FeGeS2 (Pnma, no. 62) was studied in r2SCAN+rVV10, where its unit cell volume equals 322.1 Å³ and its number of formula units Z equals 4.